Calculated properties

Within PBEsol, La₂Y₂Ge₂O (I4/mmm) is found to have a lowest zone-centre optic mode frequency (negative when imaginary) of 78.17 cm⁻¹, a basal-plane ρ_e-ph at 300 K of 151.4 μΩ·cm, a phonon contribution to the c-axis resistivity at 300 K of 177.4 μΩ·cm, an electron-phonon coupling strength λ of 0.740 and a conduction-electron mean free path at 300 K of 1.565 nm.
Within HSE06, VTiCN (R3m) (under 5 GPa pressure) is found to have a lowest zone-centre optic mode frequency (negative when imaginary) of 203.8 cm⁻¹.
KAuC₂ (P4₂/mmc) was studied in PET-OMat-S (machine-learned potential), where its lowest zone-centre optic mode frequency (negative when imaginary) equals 25.13 cm⁻¹.
Within PBEsol, YScAu₂Ge₂ (P3m1) ((0001) in-plane biaxial strain of -0.8%) is found to have a lowest zone-centre optic mode frequency (negative when imaginary) of 71.33 cm⁻¹.
TiCuAl₆ (P4/mmm) was studied in PBEsol, where its lowest zone-centre optic mode frequency (negative when imaginary) equals 69.65 cm⁻¹.
Within MACE-MPA-0 (machine-learned potential), Sr2TiZrO6 (C2/m) is found to have a lowest zone-centre optic mode frequency (negative when imaginary) of 65.40 cm⁻¹.
Within SevenNet-0 (machine-learned potential), RbK2ReO4 (I-4) (-0.8% biaxial strain in the (001) plane) is found to have a lowest zone-centre optic mode frequency (negative when imaginary) of 62.14 cm⁻¹.
Within Stillinger-Weber (force field), Hg₆ZnS₂Se₅ (R3m) (+2.25% shear deformation between [0001] and [11̄00]) is found to have a lowest zone-centre optic mode frequency (negative when imaginary) of 19.79 cm⁻¹.
Within r2SCAN, Cs₃WO₃F₃ (R3) is found to have a lowest zone-centre optic mode frequency (negative when imaginary) of 40.07 cm⁻¹, a relative permittivity ε_r (electronic contribution, averaged over directions) of 2.595, a static refractive index n(0) averaged over directions of 1.611 and a signed birefringence (n_ε − n_ω) of -0.056.
CsB₂NbO₆ (R3̄m) was studied in PBEsol, where its lowest zone-centre optic mode frequency (negative when imaginary) equals 64.17 cm⁻¹, its relative permittivity ε_r (electronic contribution, averaged over directions) equals 3.703, its static refractive index n(0) averaged over directions equals 1.924 and its signed birefringence (n_ε − n_ω) equals -0.323.
Within r2SCAN, chalcopyrite-type zinc germanium phosphide ((001) in-plane biaxial strain of -1%) is found to have a lowest zone-centre optic mode frequency (negative when imaginary) of 101.2 cm⁻¹, a relative permittivity ε_r (electronic contribution, averaged over directions) of 10.55 and a static refractive index n(0) averaged over directions of 3.248. Measurements on unstrained ZnGeP2 (chalcopyrite, I-42d) find an electronic permittivity of 10.07 and a refractive index of 3.09.
PdNiF₆ (R3̄) was studied in PBEsol, where its lowest zone-centre optic mode frequency (negative when imaginary) equals 151.8 cm⁻¹.
Within r2SCAN, Al₆N₂P₂SbAs (P1) is found to have a lowest zone-centre optic mode frequency (negative when imaginary) of 91.69 cm⁻¹.
Within r²SCAN+D3(BJ), WVMo₂S₈ (P6̄m2) is found to have a lowest zone-centre optic mode frequency (negative when imaginary) of 21.12 cm⁻¹.
K2NiF4-type Sr₂VO₄ ((100) in-plane biaxial strain of +2.4%) was studied in r2SCAN, where its lowest zone-centre optic mode frequency (negative when imaginary) equals 117.5 cm⁻¹.
Within LDA, SnCdS₂ (R3̄m) (fixed SnHgS₂ cell) (remark: doubtful: it relaxed to a cell whose proportions differ from the given one's by over 8%) is found to have a lowest zone-centre optic mode frequency (negative when imaginary) of 20.12 cm⁻¹.
Within r²SCAN+D3(BJ), RbTaSBr₄ (C2) is found to have a lowest zone-centre optic mode frequency (negative when imaginary) of 41.39 cm⁻¹.
CaTiZnGa (F4̄3m) was studied in PBEsol, where its lowest zone-centre optic mode frequency (negative when imaginary) equals 121.3 cm⁻¹.
Within r2SCAN, β-cristobalite AlPO4 (F-43m) is found to have a lowest zone-centre optic mode frequency (negative when imaginary) of -85.27 cm⁻¹.
Mg₃Mn₃Se₄Te₂ (P3m1) (fixed Mg₃Zn₃Se₄Te₂ cell) was studied in r2SCAN, where its lowest zone-centre optic mode frequency (negative when imaginary) equals 21.11 cm⁻¹.
Within r2SCAN, Cs₂Sn₂Cl₅I (Amm2) ((001) in-plane biaxial strain of -2%) is found to have a lowest zone-centre optic mode frequency (negative when imaginary) of 13.19 cm⁻¹.
Within r2SCAN, Cs₃Rb₂AuSb₂ (R3̄m) is found to have a lowest zone-centre optic mode frequency (negative when imaginary) of 31.84 cm⁻¹, a relative permittivity ε_r (electronic contribution, averaged over directions) of 6.183 and a static refractive index n(0) averaged over directions of 2.486.
TiVGe (I4/mmm) was studied in r2SCAN, where its lowest zone-centre optic mode frequency (negative when imaginary) equals 134.6 cm⁻¹.
Within PET-OMat-S (machine-learned potential), TiHfGe (P4/nmm) is found to have a lowest zone-centre optic mode frequency (negative when imaginary) of 92.79 cm⁻¹.